Calculated properties

LaBO3 in Pnma, ion: Cu, by: interstitial, directions: 1 by a search for hops corrected in HSE06 (with a learned potential, which alone relaxed some or all structures) -> HSE06-calculated migration energy E_m of Cu_i along the easiest route 1.35 eV